Computed values

compound  symmetry  case  method  remark  result
tetragonal InPd7Sb2  I4/mmm  -  DFT (r2SCAN)  -  rigidity modulus 42.3 GPa; tensile modulus 115 GPa; ν 0.36; density ρ 10.2 g/cm^3; incompressibility K 141 GPa; universal anisotropic index 1.3
M'-thulium tantalate  -  -  hybrid DFT (HSE06)  4f levels left out  calculated Eg 5.72 eV
Sc2Ru  I4/mmm  -  DFT (r2SCAN)  -  rigidity modulus 50 GPa; tensile modulus 125 GPa
tetragonal GaMoTi2  P4/mmm  -  DFT (r2SCAN)  -  Debye temperature from elastic constants 395.4 K
tetragonal CaFSbSe2  P4/nmm  (001)-oriented surface, Se-terminated, with Sb beneath  r²SCAN+rVV10  -  γ_surf 0.23 J/m2
orthorhombic potassium tetrathiovanadate (K3VS4)  Pnma  -  r²SCAN + spin-orbit coupling  -  valence-band spin-splitting energy 0.00 meV; coefficient α of the SOC-induced valence-band spin splitting 0.00 eV Å; CB spin splitting 0.00 meV; conduction band spin splitting parameter αc 0.00 eV Å
orthorhombic Ca2S3Sr  Immm  absolute temperature 600 K  DFT (r2SCAN)  -  κ_lat 4.3 W/m·K; phonon thermal conductivity of the isotopically pure crystal 4.4 W/m·K; lattice thermal conductivity of a polycrystal with 100 nm grains 3.0 W/m·K; lattice thermal diffusivity 2.6 mm²/s; volumetric heat capacity at constant volume 1.65 MJ/(m³ K); anharmonic linewidth/frequency (heat-capacity-weighted, %) 2.6
monoclinic Ca5O6Sr  C2/m  holmium replacing calcium (Ho_Ca), Wyckoff position 2d (0, 0.5, 0.5), growth conditions most favorable for the defect  r²SCAN with HSE06 band edges  -  formation energy (charge +1, Fermi level at VBM) -4.08 eV; formation energy (charge 0, Fermi level at VBM) 1.08 eV
Cd5Se3Te2  Imm2  +0.8% biaxial strain in the (010) plane  hybrid DFT (HSE06)  -  V/N 31.7 A^3/atom
tetragonal FeHf2Ta  P4/mmm  -  DFT (r2SCAN)  -  ε1 at 633 nm -3.6; Im(ε) at 633 nm 21
tetragonal Al3CoIr2  P4/mmm  -  HISS  without LO-TO splitting  highest-frequency Γ mode without LO–TO splitting 427 cm^-1
SrMg2O3  Immm  holes  r²SCAN + spin-orbit coupling  -  maximum power factor per unit relaxation time (PF/τ) for Seebeck magnitudes ≥ 100 μV/K at room temperature 4.9 ×10¹⁰ W/(m K² s)